Calculated properties

HfTi3Si2Ge2 (Pmmm) by DFT (PBE) -> unit-cell volume 129.8 Å³, number of formula units Z 1, volume per atom 16.22 Å³
TaNb6Pd (I4/mmm) by AM05 -> unit cell volume 276.5 Å³, number of formula units Z 2